Task: estimate the r2SCAN+rVV10 result for Tl2InGaBr4 (space group P2/m).
Answer: electron effective mass along [010] 0.31 m_e, electron m* at 13° relative to [101] 0.32 m_e and electron m* at 12° relative to [10−1] 0.33 m_e

Q: What does r²SCAN give for zinc titanium nitride (space group P-4m2) (temperature: 300, grain: 20)?
A: The lattice thermal conductivity along the most conductive direction at 300 K (BTE, r2SCAN) is 44.25 W/mK, the Tr(κ_L)/3 of the isotopically pure material at 300 K (BTE, r2SCAN functional) is 41.62 W/mK, the r2SCAN BTE 4ph share of heat-carrying phonon scattering at T = 300 K is 4.7 %, the mean free path above which phonons carry half of the heat at 300 K (Boltzmann transport, r²SCAN) is 151.6 nm, the r2SCAN-BTE κ_l ∥ a at 300 K is 44.25 W/mK and the b-axis κ_l at T = 300 K obtained by solving the BTE with the r²SCAN functional is 44.25 W/mK.

Q: What does r2SCAN with HSE06 band edges give for O vacancy in La2Ti2SiO9 (space group C2/m) (site 8j at 0.16 0.26 0.48, in the growth that favours it most) (remark: further charges may be stable)?
A: The ΔH_f (E_F = E_VBM + E_g/2) is -2.32 eV.

Q: What does r2SCAN+rVV10 give for C22H17N (space group C2)?
A: The computed energy band gap is 2.94 eV.

Experiment gives BeTe (zinc blende, F-43m) an electronic permittivity of 7 (298 K, infrared reflection).
Task: estimate the r²SCAN result for wurtzite BeTe (space group P63mc).
Answer: optical permittivity ε_opt 6.83, frequency of the softest optical mode at the Brillouin-zone center 70 cm⁻¹ and highest phonon frequency at Γ with the non-analytical term correction 501 cm⁻¹

Task: estimate the r²SCAN result for DyRu2P2 (space group I4/mmm).
Answer: EFG V_zz (Ru) 0.33 ×10²¹ V/m², η_Q(Ru) 0.00, magnitude of the Ru quadrupole coupling constant 3.68 MHz, maximum ruthenium nuclear quadrupole resonance (NQR) frequency 1.10 MHz, EFG V_zz (P) 3.94 ×10²¹ V/m² and η_Q(P) 0.00

Task: estimate the r²SCAN result for NbFe4Ga (space group F-43m).
Answer: magnetisation μ_0M 1.16 T and spin polarization of the density of states at the Fermi level 23 %

Task: estimate the r²SCAN result for V4Al3 (space group I4/mmm).
Answer: ρ (I ∥ a) at 300 K 14 micro-ohm cm and resistivity parallel to c at 300 K 92 micro-ohm cm

Task: estimate the PET-MAD-S 1.6 (machine-learned potential) result for InGa2P2Sb (space group Imm2).
Answer: bulk modulus B_0 62 GPa

Task: estimate the r2SCAN shifted to the HSE06 gap result for PbPuO4 (space group Pbcm).
Answer: computed optical absorption onset relative to E_g 0.20 eV, optical absorption edge at 10 μm⁻¹ (direct transitions only) 2.23 eV, α_dir(589 nm) 2.5 per μm and η_max of an ideal 0.5 μm thick solar cell (direct transitions only) 18.9 %

Task: estimate the r²SCAN result for AgPbCdO4 (space group Imma).
Answer: N(E_F) including spin-orbit coupling 0.06 per eV per atom

Q: What does r2SCAN with HSE06 band edges give for an In_Nb center in zeta-niobium pentoxide (remark: further charges may be stable)?
A: The luminescence band width at 300 K for capture of an electron by the defect with charge -1 is 0.71 eV.

Task: estimate the HSE result for BaMgSn2Te2O12 (space group P312).
Answer: computed lowest direct bandgap 4.44 eV

Task: estimate the r²SCAN result for Sc2CuAl8 (space group P4/mmm).
Answer: rigidity modulus 60.7 GPa, Young modulus 150 GPa, Poisson's coefficient ν 0.24, ρ 3.33 g cm⁻³, bulk modulus of elasticity 94.6 GPa and A^U 0.20

Q: What does r²SCAN give for BaGeSi (space group Pmmm)?
A: The interband part of Im ε(ω) at a photon energy of 0.5 eV is 22, the interband part of Im ε(ω) at a photon energy of 0.75 eV is 17, the interband part of Im ε(ω) at a photon energy of 1 eV is 10, the interband part of Im ε(ω) at a photon energy of 1.25 eV is 7.0, the interband part of Im ε(ω) at a photon energy of 1.5 eV is 8.9 and the interband part of Im ε(ω) at a photon energy of 2 eV is 10.

Q: What does r2SCAN+rVV10 give for a (10-1)-oriented LaY3S6 surface (space group P2_1/m)?
A: The surface energy σ is 0.95 J/m².

Task: estimate the r2SCAN+rVV10 result for Rb2CdThSe4 (space group P2/m).
Answer: volume 30.9 Å3/atom

Q: What does r²SCAN give for CaLa6In5 (space group Immm)?
A: The unscreened Drude ħω_p is 1.93 eV, the lowest of the three principal unscreened plasma energies is 1.77 eV, the lowest plasmon excitation energy is 11.31 eV, the localized surface plasmon resonance quality factor −ε_1/ε_2 at 633 nm is 0.15, the solar energy absorption of an opaque layer is 41 % and the visible light transmittance of a 10 nm film is 25 %.

Task: estimate the r2SCAN+U result for Ca2BiCrO6 (space group P21/c).
Answer: formation energy from the elements -2.36 eV per atom

Task: estimate the r2SCAN with HSE06 band edges result for a Li_Mg center in MgTeO4 (space group P2/c) (in equilibrium with the host's decomposition products) (remark: further charges may be stable).
Answer: charge-state 0 formation energy (E_F at the VB maximum) 2.05 eV and charge-state -1 formation energy (E_F at the VB maximum) 3.40 eV

Q: What does GGA-PBEsol give for FeNi2 (space group P-62m)?
A: The electronic density of states near the Fermi level (within about 0.4 eV) is 1.011 states/eV per atom, the spin polarization near E_F is -37.77 % and the highest spin magnetic moment among all atomic sites is 2.652 μB.

Q: What does the RPA on the spins' coupling (on r2SCAN+U's orbitals) give for CuCdF4 (space group P2_1/c) (remark: too small to rank the orders)?
A: The RPA energy difference ΔE = E(AFM) − E(FM) is 0.0 meV per magnetic atom.

Q: What does r²SCAN give for Ba5Zn4In (space group P4/mmm)?
A: The mean Bader charge on barium atoms is 1.06 e, the mean Bader charge on zinc atoms is -1.04 e and the mean Bader charge on indium atoms is -1.14 e.

Q: What does GGA-PBEsol give for a neutral V_Zn center in CoZnSnO4 (space group Imma) (28 atoms per supercell, pure elements as reference) (remark: doubtful)?
A: The formation enthalpy is 1.28 eV.